Simulation summary

MgZn3S4 (P3m1) by PBEsol -> unit cell volume 160.1 Å³, number of formula units Z 1
Tl3Np2PuS6 (C2/m) by r2SCAN+rVV10 -> unit cell volume 648.0 Å³, number of atoms in the cell 24
Hg3ZnSeSTe2 (Amm2) by OFR2 -> unit cell volume 466.4 Å³, number of atoms in the cell 16
ordered In0.5Ga1.5PBi (Pm) by PBEsol -> unit cell volume 211.6 Å³, number of atoms in the cell 8